Calculated properties

compound & space group & system & method & result \\
\hline
cesium bismuth oxide (CsBiO$_2$) & C2/c, #15 & - & DFT (r2SCAN) & lattice thermal conductivity along the most conductive direction at 300 K (BTE, r2SCAN) 2.32 W/(m·K) \\
indium vanadium oxide (In$_3$VO$_7$) & Cmcm, #63 & p-type conduction & HSE06 with spin–orbit coupling & S at carrier concentration 1e+18 cm⁻³ and T = 300 K 615 μV K⁻¹; S at carrier concentration 1e+19 cm⁻³ and T = 300 K 419 μV K⁻¹; S at carrier concentration 1e+20 cm⁻³ and T = 300 K 239 μV K⁻¹; S at carrier concentration 1e+21 cm⁻³ and T = 300 K 126 μV K⁻¹ \\
tantalum molybdenum oxide (Ta$_2$MoO$_6$) & P4$_2$/mnm, #136 & - & r2SCAN+U & splitting between the top valence band and the next same-spin band 0.94 eV \\
Cmcm ZrSi2(010) on Fm-3m NaBr(100) & - & - & r2SCAN+rVV10 & minimum interfacial distance 3.07 Å \\